Calculated properties

r2SCAN+U gives Ba2 Ni1 O6 Pa1 (space group Fm-3m) a modulus of the Ni atomic spin moment with SO coupling of 1.40 Bohr magnetons and a total spin moment (SOC included) of 1.05 μB per formula unit.
r2SCAN+rVV10 with HSE06 band edges gives Ba<sub>2</sub>MgWO<sub>6</sub>(110) contacted by Ti<sub>2</sub>InN(0001) (remark: this method failed a lab check: a barrier's change between two metals on one substrate) a Φ<sub>Bn</sub> of 0.148 eV and a Φ<sub>Bp</sub> of 4.14 eV.
r2SCAN meta-GGA gives In6 La1 Sc5 (space group Immm) an imaginary part of the interband dielectric function at 0.5 eV of 30, an imaginary part of the interband dielectric function at 0.75 eV of 37, an imaginary part of the interband dielectric function at 1 eV of 45, an imaginary part of the interband dielectric function at 1.25 eV of 36, an imaginary part of the interband dielectric function at 1.5 eV of 30 and an imaginary part of the interband dielectric function at 2 eV of 21.
r2SCAN meta-GGA predicts that Al1 Sn2 Sr3 (space group Pnma) has a magnetic moment per atom of 0.0 μ_B/atom.
r2SCAN meta-GGA gives Cr2 O4 Ti1 (space group I4<sub>1</sub>/amd) a paramagnetic Curie temperature θ<sub>p</sub> of -748 K.
GGA-PBEsol predicts that Co3 Fe2 Mn1 (space group C2/m) has a magnetic moment per atom of 2.1 μ_B/atom.
r2SCAN+rVV10 with HSE06 band edges predicts that cubic ZnS(110) contacted by PtCoO<sub>2</sub>(01-12), lattice match 3 (remark: this method failed a lab check: a barrier's change between two metals on one substrate) has a Φ<sub>Bn</sub> of 1.69 eV and a Φ<sub>Bp</sub> of 1.71 eV.
HSE06 + spin-orbit coupling predicts that BaBi2O5 (space group Cmcm) has a S<sub>c</sub> (undoped, 300 K) of -3 μV/K, a S<sub>c</sub> (undoped, 600 K) of -5 μV/K and a S<sub>c</sub> (undoped, 900 K) of -8 μV/K.
r2SCAN meta-GGA gives the quadruple perovskite BiMn<sub>7</sub>O<sub>12</sub>(20-1) surface (space group Cm) (terminated by 2 O over Mn<sub>4</sub>O) a work function φ of 5.1 eV.
r2SCAN+U+rVV10 predicts that CsMgVCl6 (space group C2) has a Bader volume averaged over Cs sites of 38.6 Å³, a Bader volume averaged over Mg sites of 5.4 Å³, a Bader volume averaged over V sites of 9.3 Å³ and a Bader volume averaged over Cl sites of 31.4 Å³.
r2SCAN meta-GGA predicts that Ba1 Ca2 Sn2 Zn2 (space group R-3m) has a R at λ = 450 nm of 58 %, a R at λ = 550 nm of 54 %, a R at λ = 633 nm of 52 % and a R at λ = 650 nm of 51 %.
r2SCAN+rVV10 gives LaMg<sub>2</sub>(100) deposited on MgO(100) a shortest film–substrate distance of 2.05 angstrom and an interface dipole barrier of 1.39 eV.
r2SCAN+rVV10 predicts that SbBO3 (space group Cc) has an E above hull of 93 meV atom⁻¹, an E<sub>coh</sub> of 5.47 eV per atom, a ρ<sub>calc</sub> of 4.38 g/cc and a ΔE<sub>f</sub> with SOC of -1.930 eV per atom.
GGA-PBEsol predicts that hcp Al (space group P63/mmc) (remark: without LO-TO splitting) has a maximum zone-center phonon frequency (no LO-TO splitting) of 319 cm⁻¹.
r2SCAN meta-GGA gives MnFe4Ru (space group F-43m) a principal component of the electric field gradient at the manganese site of 0.00 ×10²¹ V/m², a principal component of the electric field gradient at the iron site of -6.90 ×10²¹ V/m², an iron electric field gradient (EFG) asymmetry parameter of 0.00 and a principal component of the electric field gradient at the ruthenium site of 0.00 ×10²¹ V/m².
r2SCAN meta-GGA predicts that the pyrochlore Sc<sub>2</sub>Ge<sub>2</sub>O<sub>7</sub>(111) surface (remark: may be polar) has a surface energy γ of 1.9 J m⁻².
r2SCAN meta-GGA gives KPt2S3 (space group R-3m) (at 600 K) a median mean free path of heat carriers of 16 nm, a median speed of heat-carrying phonons of 2.1 km s⁻¹ and a median τ of heat-carrying phonons of 7.1 ps.
GGA-PBEsol predicts that Cu4Si2TeSe5 (space group P1) has an E<sub>mix</sub> (ref. Cu<sub>2</sub>SiSe<sub>3</sub> and Cu<sub>2</sub>SiTe<sub>3</sub>, both Cc) of 14.06 meV atom⁻¹.
PBEsol+DMFT predicts that YNbSe4 (space group I41/a) has a largest long-lived d-shell local moment in the paramagnetic state of 0.000 Bohr magnetons and a largest instantaneous d-shell moment m<sub>inst</sub> of 1.668 Bohr magnetons.
r2SCAN with HSE06 band edges predicts that an Al<sub>In</sub> center in Al3 In1 P4 (space group P-43m) (growth conditions most conducive to defect formation) has a formation energy for E<sub>F</sub> in the middle of the band gap of -0.06 eV.
PBE0 gives cubic SiB<sub>6</sub> (remark: from a calculation that gave no moduli) an elastic stiffness constant C<sub>11</sub> of 439 GPa, an elastic stiffness constant C<sub>12</sub> of 20.8 GPa, an elastic stiffness constant C<sub>13</sub> of 20.8 GPa, an elastic stiffness constant C<sub>33</sub> of 439 GPa, an elastic stiffness constant C<sub>44</sub> of -11.4 GPa and an elastic stiffness constant C<sub>66</sub> of -11.4 GPa.
r2SCAN meta-GGA predicts that the As2 Cu1 Ga1 Ge1 P2 Si1(11-1) surface (space group P1) (remark: may be polar) has a surface energy γ of 0.9 J m⁻².
RPBE predicts that hemimorphite (Zn<sub>4</sub>Si<sub>2</sub>O<sub>7</sub>(OH)<sub>2</sub>·H<sub>2</sub>O) has an elastic stiffness constant C<sub>33</sub> of 109 GPa, an elastic stiffness constant C<sub>44</sub> of 17.5 GPa and an elastic stiffness constant C<sub>66</sub> of 24.3 GPa.
r2SCAN meta-GGA predicts that AcRe2O8Br (space group C2/m) has a principal component of the electric field gradient at the bromine site of 11.7 ×10²¹ V/m², a bromine electric field gradient (EFG) asymmetry parameter of 0.13, a Br quadrupolar coupling constant C<sub>Q</sub> (absolute value) of 87.0 MHz and a maximum bromine nuclear quadrupole resonance (NQR) frequency of 43.6 MHz.